Calculated properties

Within r²SCAN, Fe₃Co₂Si₃ (Cmmm) is found to have a unit-cell volume (Z = 2) of 168.8 Å³ and a volume per atom of 10.55 Å³.
Within PBE, GaAlNAs (Pmm2) is found to have a volume of the unit cell of 66.19 Å³ and a number of atoms in the cell of 4.
GeSi₇ (P-43m) was studied in PET-OMAD-S (machine-learned potential), where its unit-cell volume (8 atoms) equals 162.5 Å³.
Sr2ZrNbO6 (P4/mmm) was studied in PBEsol, where its unit cell volume equals 135.3 Å³ and its number of formula units Z equals 1.